{"compound": "rhombohedral Ga2Se2Te", "space_group": "R3m", "method": "PBE+D3(BJ)", "volume of the conventional unit cell (hexagonal axes) [Å³]": 345.0, "number of atoms in the cell": 15}
{"compound": "fergusonite LuNbO4", "space_group": "C2/c", "method": "DFT-r2SCAN", "conventional cell volume (Z = 4) [Å³]": 284.6}
{"compound": "orthorhombic CaPdSn2", "space_group": "Cmcm", "method": "HSEsol", "volume of the conventional unit cell (16 atoms) [Å³]": 382.9}
{"compound": "tetragonal MgBeGe2As4", "space_group": "I-4", "method": "DFT-r2SCAN", "unit cell volume [Å³]": 354.9, "number of formula units Z": 2, "volume per atom [Å³]": 22.18}
{"compound": "tetragonal TaCu5Al4", "space_group": "P4/mmm", "method": "MS0", "unit cell volume (10 atoms) [Å³]": 130.9}
{"compound": "Sn2OH2", "space_group": "C2/m", "method": "vdW-DF", "unit cell volume (20 atoms) [Å³]": 413.5}
{"compound": "orthorhombic Ir4MgCd2Si", "space_group": "Amm2", "method": "DFT-PBEsol", "volume of the unit cell (32 atoms) [Å³]": 476.3, "volume per atom [Å³]": 14.88}
{"compound": "cubic CoPtAs", "space_group": "F-43m", "method": "PET-OMat-S (machine-learned potential)", "volume of the conventional unit cell [Å³]": 183.7, "number of atoms in the cell": 12, "volume per atom [Å³]": 15.31}
{"compound": "Sc2Ir3Ga", "space_group": "R-3m", "method": "DFT-r2SCAN", "volume of the conventional unit cell (hexagonal axes) [Å³]": 295.7, "number of atoms in the cell": 18}
{"compound": "monoclinic Hg4Zn4S5Se3", "space_group": "Cm", "method": "WC", "volume of the unit cell [Å³]": 740.8, "number of formula units Z": 2}
{"compound": "Tl2Cd31Be7S40", "space_group": "P1", "method": "r2SCANh", "unit cell volume [Å³]": 1849, "number of formula units Z": 1, "volume per atom [Å³]": 23.11}
{"compound": "trigonal CaSc3Al8", "space_group": "P3m1", "method": "DFT-r2SCAN", "volume of the unit cell [Å³]": 224.5, "number of formula units Z": 1}
{"compound": "monoclinic TlAlSiO4", "space_group": "P2_1/c", "method": "r2SCAN+rVV10", "unit cell volume (Z = 4) [Å³]": 411.0, "volume per atom [Å³]": 14.68}
{"compound": "orthorhombic Pb4SeTe3", "space_group": "Pmmm", "method": "r2SCAN0+SOC", "volume of the conventional unit cell (8 atoms) [Å³]": 263.4}
{"compound": "orthorhombic Na2BeF4", "space_group": "Fddd", "method": "DFT-r2SCAN", "cell volume V (Z = 8) [Å³]": 659.7}
{"compound": "rhombohedral NaGaSeTe", "space_group": "R3m", "method": "rev-vdW-DF2", "unit cell volume (hexagonal axes) [Å³]": 376.6, "number of atoms in the cell": 12}
{"compound": "trigonal InGa2As3", "space_group": "P3m1", "method": "DFT-PBEsol", "unit-cell volume (6 atoms) [Å³]": 147.2, "volume per atom [Å³]": 24.53}
{"compound": "rhombohedral CuSiO3·H2O", "space_group": "R-3", "method": "r2SCAN+D3", "unit cell volume (hexagonal axes, 144 atoms) [Å³]": 1413}
{"compound": "orthorhombic SnSi2O6", "space_group": "C222", "method": "DFT-r2SCAN", "volume of the conventional unit cell [Å³]": 291.0, "number of atoms in the cell": 18, "volume per atom [Å³]": 16.17}
{"compound": "tetragonal CsLiWO4", "space_group": "I-4", "method": "DFT-PBEsol", "cell volume V (14 atoms) [Å³]": 304.4, "volume per atom [Å³]": 21.74}
{"compound": "cubic Li2Pd", "space_group": "Fm-3m", "method": "optB86b-vdW", "unit cell volume (12 atoms) [Å³]": 211.3}
{"compound": "UCo2Ge2", "space_group": "I4/mmm", "method": "DFT-r2SCAN", "remark": "doubtful", "conventional cell volume [Å³]": 160.1, "number of formula units Z": 2}
{"compound": "tetragonal YRh2Si2", "space_group": "I4/mmm", "method": "revTPSS", "unit cell volume [Å³]": 160.3, "number of atoms in the cell": 10}
{"compound": "cubic SrFeO3", "method": "DFT-HSE06", "unit cell volume [Å³]": 56.41, "number of formula units Z": 1}
{"compound": "cubic CuIn2", "space_group": "Fm-3m", "method": "DFT-r2SCAN", "cell volume (Z = 4) [Å³]": 249.5}
{"compound": "tetragonal Y2CuS4", "space_group": "I4/mmm", "method": "DFT-PBE", "cell volume [Å³]": 284.4, "number of atoms in the cell": 14, "volume per atom [Å³]": 20.31}
{"compound": "Mg2SnSiN4", "space_group": "I-42m", "method": "MACE-MPA-0 (machine-learned potential)", "conventional cell volume [Å³]": 198.9, "number of formula units Z": 2}
{"compound": "hexagonal NaAlSbH", "space_group": "P6_3mc", "method": "DFT-HSE06", "unit cell volume (8 atoms) [Å³]": 179.3, "volume per atom [Å³]": 22.41}
{"compound": "trigonal BaZn3O4", "space_group": "P3_121", "method": "DFT-r2SCAN", "volume of the conventional unit cell [Å³]": 333.1, "number of atoms in the cell": 24, "volume per atom [Å³]": 13.88}
{"compound": "tetragonal BaMgAgGe2", "space_group": "I-4m2", "method": "DFT-r2SCAN", "volume of the unit cell (Z = 2) [Å³]": 236.4, "volume per atom [Å³]": 23.64}
{"compound": "Cs2HgI", "space_group": "Cmcm", "method": "DFT-r2SCAN", "volume of the unit cell (16 atoms) [Å³]": 906.4}
{"compound": "rhombohedral Ba6Mo3WO18", "space_group": "R3", "method": "DFT-HSE06", "unit-cell volume (hexagonal axes) [Å³]": 1248, "number of formula units Z": 3}